- monoclinic RhAlBr6 (C2, #5): HSE06+BSE energy of the lowest bright exciton 2.643 eV
- HfVCu2Ge4 (P4mm): r2SCAN meta-GGA states at the Fermi level per eV per atom of its element (Hf 5d) 0.32, states at the Fermi level per eV per atom of its element (V 3d) 0.69, states at the Fermi level per eV per atom of its element (Cu 3d) 0.050, states at the Fermi level per eV per atom of its element (Ge 4s) 0.010, states at the Fermi level per eV per atom of its element (Ge 4p) 0.10
- Ru2CuZn9 (P4/mmm): r2SCAN meta-GGA density 8.84 g/cm³
- AuBe5-type ZrNi5, (100) facet, terminated by half a layer of Ni, with 2 Ni beneath: r2SCAN meta-GGA outer atoms move out from slab middle (Ni) -0.40 Å
- Ba2UO2(PO4)2 (P-1), holes: HSE06 + spin-orbit coupling (remark: The holes are so heavy that they may hop rather than move in bands, which the calculation assumes) Seebeck coefficient at 600 K (doping 1e+18 per cm³) 739 μV/K, Seebeck coefficient at 600 K (doping 1e+19 per cm³) 541 μV/K, Seebeck coefficient at 600 K (doping 1e+20 per cm³) 342 μV/K, Seebeck coefficient at 600 K (doping 1e+21 per cm³) 145 μV/K
- rhombohedral Ta2W3Al2 (R-3m, #166): DFT (PBEsol) bulk modulus 215 GPa
- zinc-blende ZnTe, chlorine–vacancy pair moving on the tellurium sublattice, triply positive: r2SCAN meta-GGA (remark: The guest and the vacancy have formal charges of one sign, so they may repel, and be kept together only by the definition; The lowest form's or the saddle's largest moves, in the smaller cell and then in HSE06, add up to over 0.8 Å, so HSE06's value is less sure; this method missed its lab check) migration barrier (in all three dimensions) 1.42 eV
- Ba2Cu2O3 (C2/m): r2SCAN shifted to the HSE06 gap refractive index at long wavelengths 1.97, electronic permittivity 3.87, refractive index at 589 nm 2.04, birefringence at long wavelengths 0.032, birefringence at 589 nm 0.041, Abbe number 17
- tetragonal TiVGe (I4/mmm, #139): r2SCAN meta-GGA plasma frequency 3.34 eV, rms Fermi velocity 3.82 ×10⁵ m/s, resistivity times mean free path 17.5 ×10⁻¹⁶ Ω m², lowest plasma frequency 2.52 eV, highest plasma frequency 3.68 eV, resistivity times mean free path along best axis 14.8 ×10⁻¹⁶ Ω m²
- tetragonal Ca2As2Te (I4/mmm, #139): r2SCAN+rVV10 states at Fermi level with spin-orbit coupling 0.27 per eV per atom
- rhombohedral KNa4I5 (R-3m, #166): DFT (PBEsol) (remark: without LO-TO splitting) highest zone-center phonon 167 cm-1
- monoclinic Sc4GaPSe2 (P2/m, #10): r2SCAN meta-GGA resistivity times mean free path along worst axis 39.7 ×10⁻¹⁶ Ω m²
- monoclinic PdSnSe3 (C2/m, #12): r2SCAN+rVV10 bulk modulus 27 GPa
- rhombohedral Li2TaBiO6 (R3, #146), biaxially strained by +0.5% in the (0001) plane: BLYP computed smallest direct gap 1.870 eV
- orthorhombic SbO2 (Pna21, #33): r2SCAN meta-GGA (remark: signs depend on the cell's orientation) electrons' part of the Pockels coefficient (r51) -0.25 pm/V, electrons' part of the Pockels coefficient (r23) 0.02 pm/V, electrons' part of the Pockels coefficient (r33) -0.09 pm/V, electrons' part of the Pockels coefficient (r42) 0.02 pm/V, electrons' part of the Pockels coefficient (r13) -0.25 pm/V
- In3AlSe4 (P3m1): r2SCAN meta-GGA formation energy -0.70 eV/atom
- monoclinic Cu2Au5Ga2 (C2/m, #12): r2SCAN meta-GGA bulk modulus 123 GPa
- triclinic C20H16Cl6N4O4 (P-1, #2): r2SCAN+rVV10 distance to the next valence band 0.67 eV
- Zr3GeO8 (I-42m): r2SCAN meta-GGA lattice thermal conductivity along a at 300 K by the Boltzmann equation in r2SCAN 4.92 W/(m K), lattice thermal conductivity along b at 300 K by the Boltzmann equation in r2SCAN 4.92 W/(m K), lattice thermal conductivity along c at 300 K by the Boltzmann equation in r2SCAN 3.88 W/(m K), free path beyond which half of the heat is carried at 300 K by the Boltzmann equation in r2SCAN 10.0 nm, mean lattice thermal conductivity with one isotope of each element at 300 K by the Boltzmann equation in r2SCAN 4.60 W/(m K), share of the heat-carrying phonons' scattering that is by four-phonon collisions at 300 K by the Boltzmann equation in r2SCAN 8.0 %
- triclinic CrSnSe2 (P1, #1): r2SCAN meta-GGA mean Bader charge (Cr) 1.04 e, mean Bader charge (Sn) 0.76 e, mean Bader charge (Se) -0.90 e
- Tl3Zn2F7 (I4/mmm): r2SCAN shifted to the HSE06 gap refractive index at long wavelengths 1.85, electronic permittivity 3.42, refractive index at 589 nm 1.89, birefringence at long wavelengths 0.005, birefringence at 589 nm 0.006, Abbe number 28
- tetragonal CaScAg2 (P4/mmm, #123): r2SCAN meta-GGA unscreened plasma energy of free electrons 5.01 eV, least unscreened plasma energy over polarisations 4.51 eV, lowest plasmon 10.74 eV, plasmonic quality −ε1/ε2 at 633 nm 0.54, sunlight absorbed by an opaque piece 37 %, daylight through a 10 nm film 45 %
- tetragonal Ag2CdO4 (I41/a, #88), silver self-interstitial, in equilibrium with the competing phases the host would decompose into: r2SCAN with HSE06 band edges (remark: further charges may be stable) formation energy with Fermi level at valence band top (charge +1) 1.04 eV
- Mg2Cd2HgTe5 (R3m), -2.4% biaxial strain in the (0001) plane: DFT-LDA computed smallest direct gap 0.425 eV